Computed values

r2SCAN meta-GGA run on albite (NaAlSi3O8), calculated at 300 K finished: median relaxation time τ of the heat carriers = 0.99 ps